Calculated properties

DFT (LDA) gives zinc-blende GaP (F-43m) a cell volume of 160.6 Å³ and a number of formula units Z of 4. DFT (r2SCAN) predicts that rhombohedral Al₄HgP₄Te (R3m) has a cell volume (hexagonal axes, Z = 3) of 684.2 Å³. r²SCAN+rVV10 gives cubic AgLi₃Br₄ (Pm-3m) a cell volume (8 atoms) of 173.5 Å³. PET-OMAD-S (machine-learned potential) predicts that monoclinic Ag₃CuPd₆Sb₂ (Cm) has a cell volume of 378.9 Å³, a number of atoms in the cell of 24 and a volume per atom of 15.79 Å³. PET-MAD-S 1.6 (machine-learned potential) predicts that half-Heusler PtHfGe has a cell volume of 229.4 Å³ and a number of atoms in the cell of 12. MACE-MPA-0 (machine-learned potential) gives monoclinic TaBa₂N₃ (C2/c) a cell volume of 991.2 Å³ and a number of formula units Z of 8. vdW-DF-cx gives SiI4 (Pa-3) a cell volume (Z = 8) of 1627 Å³. r²SCAN+rVV10 gives monoclinic SbClF₃ (Pm) a cell volume of 186.0 Å³ and a number of atoms in the cell of 10. r²SCAN+rVV10 gives CsTlIn2Te4 (C2/c) a cell volume (Z = 8) of 2617 Å³. BEEF-vdW predicts that cubic Mg₂Si has a cell volume (12 atoms) of 258.1 Å³ and a volume per atom of 21.51 Å³. DFT (r2SCAN) gives orthorhombic RhRuW₂B₂ (Amm2) a cell volume (12 atoms) of 139.0 Å³. DFT-PBE gives monoclinic AlSc₃O₆ (Cm) a cell volume (20 atoms) of 231.2 Å³. DFT-PBEsol gives tetragonal PbCs₂F₂Br₄ (I4/mmm) a cell volume of 593.4 Å³ and a number of formula units Z of 2. optB88-vdW gives orthorhombic PdAg₂O₂ (Immm) a cell volume (10 atoms) of 139.5 Å³. MACE-MPA-0 (machine-learned potential) gives cubic Li₇Pt (Fm-3m) a cell volume of 508.8 Å³ and a number of formula units Z of 4. PET-OMat-S (machine-learned potential) gives EuPtGe3 (I4mm) a cell volume (10 atoms) of 205.5 Å³. DFT (r2SCAN) predicts that tetragonal Ta₄UN₄ (I4/m) has a cell volume of 226.1 Å³, a number of formula units Z of 2 and a volume per atom of 12.56 Å³. DFT-PBEsol gives SiSSe (I212121) a cell volume (12 atoms) of 283.1 Å³. SevenNet-0+D3(BJ) (machine-learned potential) gives Bi2Te3 (R-3m) a cell volume (hexagonal axes) of 502.4 Å³, a number of atoms in the cell of 15 and a volume per atom of 33.49 Å³. DFT (r2SCAN) gives B1 AlN a cell volume (Z = 4) of 65.64 Å³. r²SCAN+D3(BJ)-ATM predicts that monoclinic In₂ZnY (C2/m) has a cell volume (8 atoms) of 176.5 Å³. DFT-PBEsol gives tetragonal NiSc₂Cd (P4/mmm) a cell volume (Z = 1) of 72.79 Å³ and a volume per atom of 18.20 Å³. PET-MAD-S 1.6 (machine-learned potential) gives rhombohedral MoSiC₂ (R3m) a cell volume (hexagonal axes, Z = 3) of 138.1 Å³. DFT (r2SCAN) gives Zr2Nb3AlGeSi2 (Pnma) a cell volume (36 atoms) of 621.7 Å³.